DFT results

Formula, Space group, Method, Remark, Result
Ba3Rh4Sn16, I4/mmm, r2SCAN meta-GGA, -, unit-cell volume 1255 Å³; number of formula units Z 2
Al4Co3Pt, Im-3m, HISS, doubtful, unit cell volume 203.6 Å³; number of formula units Z 2
Nb2NiRu, P4/mmm, HSE06 hybrid DFT, -, unit-cell volume 58.80 Å³; number of formula units Z 1
AlCl2GaO2, Pmm2, r²SCAN+D3(BJ), -, volume of the conventional unit cell 91.90 Å³; number of formula units Z 1
AlGa3N4, Cmmm, DFT (PBE), -, conventional cell volume 150.8 Å³; number of formula units Z 2
hexagonal GaP, -, DFT (PBEsol), -, unit-cell volume 80.33 Å³; number of atoms in the cell 4; volume per atom 20.08 Å³
AlAsGa3N2P, Cm, r2SCAN meta-GGA, -, unit cell volume 249.8 Å³; number of formula units Z 2
CuTi, Pmma, DFT (PBEsol), -, unit-cell volume 54.67 Å³; number of formula units Z 2; volume per atom 13.67 Å³
CoBiS4, C2/m, vdW-DF2, -, unit cell volume (Z = 2) 277.5 Å³
AsCuFeO5, C2/c, HSE06 hybrid DFT, -, cell volume V 369.6 Å³; number of atoms in the cell 32; volume per atom 11.55 Å³
Nb2Mn3Co, R-3m, MACE-MPA-0 (machine-learned potential), -, "unit cell volume (hexagonal axes, Z = 3) 233.2 Å³"
Rb3AsTeS3, Pnma, r2SCAN meta-GGA, -, unit cell volume 1140 Å³; number of formula units Z 4
ordered InTe0.25Se0.5S0.25, Fmm2, DFT (PBEsol), -, unit-cell volume (32 atoms) 866.9 Å³
Hf4S5Te3, Pm, PBE+D3(BJ), -, volume of the conventional unit cell 295.7 Å³; number of formula units Z 1
HoN4Y3, Pm-3m, PET-OMat-S (machine-learned potential), -, unit cell volume (Z = 1) 117.4 Å³; volume per atom 14.68 Å³
Nb2V2IrAl, Cmcm, r2SCAN meta-GGA, -, unit cell volume 367.2 Å³; number of formula units Z 4
BaHf2O6Sr, P4/mmm, MACE-MPA-0 (machine-learned potential), -, unit cell volume 145.2 Å³; number of formula units Z 1
BrCl2INiRb2, Amm2, HSE06 hybrid DFT, -, unit cell volume (Z = 2) 515.0 Å³
Au5Cu3, P4/mmm, MACE-MPA-0 (machine-learned potential), -, volume of the unit cell 127.0 Å³; number of formula units Z 1
Zn2Al, Cmmm, HSE06 hybrid DFT, -, unit cell volume (Z = 4) 189.0 Å³; volume per atom 15.75 Å³
MgO8Zn7, P3m1, r2SCAN meta-GGA, -, unit cell volume 189.9 Å³; number of formula units Z 1
GeTiZr, I4/mmm, PET-OMat-S (machine-learned potential), -, unit cell volume 217.9 Å³; number of formula units Z 4
MoSi6Ti2, C222, r2SCAN meta-GGA, -, volume of the conventional unit cell 247.0 Å³; number of atoms in the cell 18
AsCdI3Zn2, Pm, r²SCAN+rVV10, -, volume of the conventional unit cell (Z = 1) 226.8 Å³; volume per atom 32.40 Å³